Computed values

| Formula | Symmetry | Method | Result |
|---|---|---|---|
| PdCa$_{2}$ | Pnma, No. 62 | r²SCAN | n(Pd 4d) per atom summed over filled states 9.7; centre of gravity of the occupied Pd 4d states with respect to the Fermi energy -2.93 eV |
| η-Fe$_{3}$Nb$_{3}$N | Fd$\bar{3}$m, No. 227 | r²SCAN | n(Nb 4d) per atom summed over filled states 4.1; centre of gravity of the occupied Nb 4d states with respect to the Fermi energy -2.66 eV; n(Fe 3d) per atom summed over filled states 6.7; centre of gravity of the occupied Fe 3d states with respect to the Fermi energy -2.75 eV; n(N 2p) per atom summed over filled states 4.0; centre of gravity of the occupied N 2p states with respect to the Fermi energy -6.09 eV |
| VIn$_{2}$MgF$_{6}$ | Fm$\bar{3}$m, No. 225 | r²SCAN+U | n(In 5s) per atom summed over filled states 1.8; normalized first moment of the occupied In 5s projected density of states about the VBM -2.80 eV; n(In 5p) per atom summed over filled states 0.5; normalized first moment of the occupied In 5p projected density of states about the VBM -5.94 eV; n(V 3d) per atom summed over filled states 3.4; normalized first moment of the occupied V 3d projected density of states about the VBM -0.69 eV |
| MnK$_{4}$O$_{4}$ | P$\bar{1}$, No. 2 | r²SCAN+U | n(K 3p) per atom summed over filled states 5.9; normalized first moment of the occupied K 3p projected density of states about the VBM -14.02 eV; n(Mn 3d) per atom summed over filled states 4.9; normalized first moment of the occupied Mn 3d projected density of states about the VBM -4.08 eV; n(O 2p) per atom summed over filled states 5.1; normalized first moment of the occupied O 2p projected density of states about the VBM -2.91 eV |
| CuCo$_{3}$La$_{6}$ | P2$_{1}$/m, No. 11 | r²SCAN | n(Cu 3d) per atom summed over filled states 9.7; centre of gravity of the occupied Cu 3d states with respect to the Fermi energy -3.11 eV |
| InCdLiF$_{6}$ | P4$_{2}$nm, No. 102 | r²SCAN | n(Cd 4d) per atom summed over filled states 10; normalized first moment of the occupied Cd 4d projected density of states about the VBM -4.50 eV; n(In 5s) per atom summed over filled states 0.4; normalized first moment of the occupied In 5s projected density of states about the VBM -4.21 eV; n(In 5p) per atom summed over filled states 0.5; normalized first moment of the occupied In 5p projected density of states about the VBM -2.54 eV |
| FeCuLa$_{2}$O$_{6}$ | P2$_{1}$/c, No. 14 | r²SCAN+U | n(Fe 3d) per atom summed over filled states 5.6; normalized first moment of the occupied Fe 3d projected density of states about the VBM -5.84 eV; n(O 2p) per atom summed over filled states 4.9; normalized first moment of the occupied O 2p projected density of states about the VBM -2.79 eV |
| Nb4AuC2S | P-6m2 | r²SCAN | n(Nb 4d) per atom summed over filled states 4.1; centre of gravity of the occupied Nb 4d states with respect to the Fermi energy -3.63 eV; n(Au 5d) per atom summed over filled states 9.6; centre of gravity of the occupied Au 5d states with respect to the Fermi energy -4.60 eV; n(C 2p) per atom summed over filled states 3.2; centre of gravity of the occupied C 2p states with respect to the Fermi energy -4.77 eV |
| SnAu$_{2}$La | P6$_{3}$/mmc, No. 194 | r²SCAN | n(La 5d) per atom summed over filled states 2.2; centre of gravity of the occupied La 5d states with respect to the Fermi energy -2.66 eV; n(La 4f) per atom summed over filled states 0.2; centre of gravity of the occupied La 4f states with respect to the Fermi energy -2.27 eV; n(Au 5d) per atom summed over filled states 9.6; centre of gravity of the occupied Au 5d states with respect to the Fermi energy -4.61 eV |
| half-Heusler BiNiZr | - | r²SCAN | n(Zr 4d) per atom summed over filled states 3.2; centre of gravity of the occupied Zr 4d states with respect to the Fermi energy -3.12 eV; n(Ni 3d) per atom summed over filled states 8.9; centre of gravity of the occupied Ni 3d states with respect to the Fermi energy -3.00 eV; n(Bi 6s) per atom summed over filled states 1.6; centre of gravity of the occupied Bi 6s states with respect to the Fermi energy -12.65 eV |
| Zn$_{2}$Cu$_{3}$Zr | P6$_{3}$/mmc, No. 194 | r²SCAN | n(Zr 4d) per atom summed over filled states 3.4; centre of gravity of the occupied Zr 4d states with respect to the Fermi energy -2.12 eV; n(Cu 3d) per atom summed over filled states 9.7; centre of gravity of the occupied Cu 3d states with respect to the Fermi energy -3.32 eV; n(Zn 3d) per atom summed over filled states 10; centre of gravity of the occupied Zn 3d states with respect to the Fermi energy -7.37 eV |
| La$_{5}$Si$_{2}$As$_{2}$ | Cmce, No. 64 | r²SCAN+rVV10 | n(La 5d) per atom summed over filled states 2.1; n(La 4f) per atom summed over filled states 0.2; centre of gravity of the occupied La 4f states with respect to the Fermi energy -1.74 eV; n(Si 3p) per atom summed over filled states 2.9; centre of gravity of the occupied Si 3p states with respect to the Fermi energy -2.02 eV; n(As 4s) per atom summed over filled states 1.5 |